We ran HSE06 hybrid DFT on Zn6ZrHfY4 in C2/m and found that its unit cell volume (24 atoms) is 510.9 Å³.
We ran PET-MAD-S 1.6 (machine-learned potential) on WTa3C4 in P2/m and found that its unit cell volume is 87.10 Å³ and its number of atoms in the cell is 8.
When Nb3W5 in P-4m2 is calculated with HSE06 hybrid DFT, the unit cell volume is 134.6 Å³, the number of atoms in the cell is 8 and the volume per atom is 16.82 Å³.
When PtSb2P6O22 in R-3 is calculated with r2SCAN+rVV10, the unit cell volume (hexagonal axes) is 1167 Å³ and the number of atoms in the cell is 93.